Simulation summary

Crystal, Space group, Functional, "Ratio of κL in the most conductive direction to that in the least conductive at room temperature (Boltzmann transport, r²SCAN)", "κ_lat along the lowest-conductivity axis (T = 300 K, BTE, r²SCAN) [W/(m·K)]", Mean fractional phonon linewidth ⟨Γ/ω⟩ at room temperature from r²SCAN [%], Average lattice thermal conductivity at room temperature from the Boltzmann transport equation with r2SCAN [W/(m·K)]
orthorhombic Cd2ZnS3, Imm2, Boltzmann equation in r²SCAN, 1.18, 9.30, 1.0, 10.15